Simulation summary

When W₂NbSi₆ (Fmmm) is calculated with DFT (PBEsol), the cell volume (36 atoms) is 493.1 Å³.
When Ru₃IrO₈ (P2/m) is calculated with GFN1-xTB (tight binding), the cell volume is 129.5 Å³ and the number of atoms in the cell is 12.
When SnO₂ (P6₂22) is calculated with PET-MAD-S 1.6 (machine-learned potential), the cell volume (9 atoms) is 202.7 Å³.
When Bi₂Ge₃Te₆ (R3̄m) is calculated with r²SCAN+rVV10, the cell volume (hexagonal axes, Z = 3) is 995.3 Å³.
When BaOsAsO₆ (P312) is calculated with DFT (PBEsol) (remark: not the ground state; doubtful), the cell volume (Z = 1) is 129.5 Å³ and the volume per atom is 14.39 Å³.
We ran HSE06+D3(BJ) on AsOF (Cc) and found that its cell volume is 198.5 Å³ and its number of formula units Z is 4.
We ran PET-OMat-S (machine-learned potential) on V₂WPd₁₂ (I4/m) and found that its cell volume is 446.6 Å³ and its number of formula units Z is 2.
When Ga₂AlAs₃ (I4̄m2) is calculated with PET-OMat-S (machine-learned potential), the cell volume (Z = 2) is 284.7 Å³.